{"formula": "Nb3In", "sg": "Pm-3n", "case": "Ir substituting for In, 1 in 8", "xc": "DFT (PBEsol)", "remark": "doubtful", "substitutional energy [eV]": -1.71}
{"formula": "wolframite-type magnesium molybdate", "case": "Pd_Mg defect, 1/4 substitution", "xc": "WC", "remark": "doubtful: it includes the strain energy of another functional's geometry", "substitutional energy [eV]": 6.17}
{"formula": "La3Ru", "sg": "Pnma", "case": "Cu_Ru defect, 1/8 substitution", "xc": "DFT (r2SCAN)", "substitutional energy [eV]": 0.74}
{"formula": "A15 V3Pt", "case": "Fe_Pt defect, 1/8 substitution", "xc": "AM05", "remark": "doubtful: it includes the strain energy of another functional's geometry", "substitutional energy [eV]": 0.80}
{"formula": "ZrNi6Al", "sg": "P4/mmm", "case": "Zn substituting for Ni (next to 4 Al and 8 Ni), 1 in 24", "xc": "DFT (PBEsol)", "substitutional energy [eV]": -0.26}
{"formula": "TiCo3", "sg": "C2/m", "case": "Hf substituting for Ti (site 1 of 2), 1 in 9", "xc": "DFT (PBEsol)", "substitutional energy [eV]": 0.33}
{"formula": "Ta", "sg": "Im-3m", "case": "Na substituting for Ta, 1 in 32", "xc": "MACE-MPA-0 (machine-learned potential)", "substitutional energy [eV]": 2.99}
{"formula": "LaSn2Sb", "sg": "P4/mmm", "case": "As_Sb defect, 1/8 substitution", "xc": "DFT (r2SCAN)", "substitutional energy [eV]": -0.09}
{"formula": "V3RhAu", "sg": "I4mm", "case": "Ag_Rh defect, 1/5 substitution", "xc": "MACE-MPA-0 (machine-learned potential)", "substitutional energy [eV]": 1.26}
{"formula": "SrIr5Zn7", "sg": "C2", "case": "Al_Zn defect (next to 4 Ir and 6 Zn), 1/14 substitution", "xc": "hybrid DFT (HSE06)", "substitutional energy [eV]": -0.83}
{"formula": "Ti3MoRu2", "sg": "P4/mmm", "case": "Au_Ru defect, 1/8 substitution", "xc": "DFT (PBEsol)", "substitutional energy [eV]": 0.68}
{"formula": "In3GaS4Te2", "sg": "Cm", "case": "As_S defect (site 4 of 4), 1/12 substitution", "xc": "PET-OMAD-S (machine-learned potential)", "substitutional energy [eV]": 1.64}
{"formula": "FeRhCo2N", "sg": "P2/m", "case": "C substituting for N, 1 in 6", "xc": "DFT (PBEsol)", "substitutional energy [eV]": 0.96}
{"formula": "SnGeSi6", "sg": "P3m1", "case": "Ga_Ge defect, 1/4 substitution", "xc": "DFT (r2SCAN)", "substitutional energy [eV]": 0.22}
{"formula": "Ca2Pt4Al3Si", "sg": "P-4m2", "case": "Ga_Al defect (5-fold site), 1/12 substitution", "xc": "SevenNet-0 (machine-learned potential)", "substitutional energy [eV]": 0.34}
{"formula": "In8PAs7", "sg": "Cm", "case": "Pb substituting for In (site 5 of 8), 1 in 16", "xc": "OFR2", "remark": "doubtful: it includes the strain energy of another functional's geometry", "substitutional energy [eV]": 1.25}
{"formula": "InGa3P2As2", "sg": "Amm2", "case": "Sn_As defect, 1/8 substitution", "xc": "DFT (LDA)", "remark": "doubtful: it includes the strain energy of another functional's geometry", "substitutional energy [eV]": 1.54}
{"formula": "Ti5Se4", "sg": "I4/m", "case": "Cr_Ti defect (7-fold site), 1/15 substitution", "xc": "r2SCAN+rVV10", "remark": "doubtful: it includes the strain energy of another functional's geometry", "substitutional energy [eV]": 1.93}
{"formula": "Ta3Sn", "sg": "Pm-3n", "case": "W_Ta defect, 1/24 substitution", "xc": "BEEF-vdW", "remark": "doubtful: it includes the strain energy of another functional's geometry", "substitutional energy [eV]": 0.29}
{"formula": "TaRuP", "sg": "Pnma", "case": "Ir_Ru defect, 1/8 substitution", "xc": "DFT (r2SCAN)", "substitutional energy [eV]": 0.24}
{"formula": "Ti5Mo5Ge3Si3", "sg": "Cm", "case": "Zr_Ti defect (next to 2 Ge, 2 Mo, 3 Si and 4 Ti), 1/10 substitution", "xc": "DFT (r2SCAN)", "substitutional energy [eV]": 0.12}
{"formula": "TiAl3-type Pd3In", "case": "Cd_In defect, 1/8 substitution", "xc": "DFT (PBEsol)", "substitutional energy [eV]": 0.78}
{"formula": "anti-ReO3 copper nitride", "case": "vanadium at the Cu position, 1/24 substitution", "xc": "r2SCAN+rVV10", "remark": "doubtful: the run may have ended in a false, metastable or unconverged electronic or spin state", "substitutional energy [eV]": 0.06}
{"formula": "Ta6VRu", "sg": "I4/mmm", "case": "Cu substituting for Ru, 1 in 4", "xc": "DFT (r2SCAN)", "substitutional energy [eV]": 2.07}
{"formula": "Ba2V3O9", "sg": "P21", "case": "K_Ba defect (10-fold site), 1/4 substitution", "xc": "AM05", "remark": "doubtful: it includes the strain energy of another functional's geometry", "substitutional energy [eV]": 3.02}
{"formula": "V12SnGe3", "sg": "Pmmm", "case": "As substituting for Ge (site 2 of 2), 1 in 6", "xc": "PET-OMat-S (machine-learned potential)", "substitutional energy [eV]": -0.42}
{"formula": "Ti4N2PSb", "sg": "P-6m2", "case": "O_P defect, 1/4 substitution", "xc": "DFT (LDA)", "remark": "doubtful: it includes the strain energy of another functional's geometry", "substitutional energy [eV]": -2.14}
{"formula": "Ni2SnSb", "sg": "Pmmn", "case": "As_Sb defect, 1/8 substitution", "xc": "vdW-DF2", "remark": "doubtful: it includes the strain energy of another functional's geometry", "substitutional energy [eV]": 0.04}
{"formula": "BaBi3", "sg": "Pm-3m", "case": "Si_Bi defect, 1/24 substitution", "xc": "hybrid DFT (HSE06)", "remark": "doubtful: it includes the strain energy of another functional's geometry", "substitutional energy [eV]": 1.63}
{"formula": "Pb4S2SeTe", "sg": "P-1", "case": "As_Te defect, 1/4 substitution", "xc": "DFT (PBEsol)", "substitutional energy [eV]": 1.20}
{"formula": "germanium disulfide", "sg": "P42/nmc", "case": "Se_Ge defect, 1/8 substitution", "xc": "DFT (LDA)", "remark": "doubtful: it includes the strain energy of another functional's geometry", "substitutional energy [eV]": 2.17}
{"formula": "RbKAg2Te2", "sg": "P-3m1", "case": "Pb_Ag defect, 1/8 substitution", "xc": "DFT (LDA)", "remark": "doubtful: it includes the strain energy of another functional's geometry", "substitutional energy [eV]": 1.38}